Computed values

Ti<sub>2</sub>NbIn<sub>2</sub> in C2/m; r2SCAN meta-GGA; Ti 3d partial density of states at the Fermi level per eV per Ti atom 1.05; Nb 4d partial density of states at the Fermi level per eV per Nb atom 0.69; In 5s partial density of states at the Fermi level per eV per In atom 0.036; In 5p partial density of states at the Fermi level per eV per In atom 0.28
Ti<sub>2</sub>Fe<sub>3</sub>Ge in P6<sub>3</sub>/mmc; r2SCAN meta-GGA; Ti 3d partial density of states at the Fermi level per eV per Ti atom 0.49; Fe 3d partial density of states at the Fermi level per eV per Fe atom 0.27; Ge 4s partial density of states at the Fermi level per eV per Ge atom 0.014; Ge 4p partial density of states at the Fermi level per eV per Ge atom 0.16